Crystal	Symmetry	Method	Result
rhombohedral NiCoAl5	R3m, #160	PET-OMat-S (machine-learned potential)	unit cell volume (hexagonal axes, 21 atoms) 295.9 Å³
rhombohedral CO2 (carbon dioxide)	R-3m, #166	DFT (LDA)	unit cell volume (hexagonal axes, 9 atoms) 109.7 Å³